DFT results

Within DFT-r2SCAN, CdF₆PbRb₂ (space group Fm3̄m, no. 225) is found to have a volume of the conventional unit cell of 780.0 Å³ and a number of formula units Z of 4.

Within DFT (LDA), AgIn₃Rh₂ (space group P4/mmm, no. 123) is found to have a unit-cell volume (Z = 1) of 101.8 Å³.

Within rVV10, CuTlSe2 (space group I-42d) is found to have a volume of the unit cell of 435.5 Å³ and a number of atoms in the cell of 16.

Zr3Si3N8 (space group Pm) was studied in PET-MAD-S 1.6 (machine-learned potential), where its volume of the unit cell equals 187.1 Å³ and its number of atoms in the cell equals 14.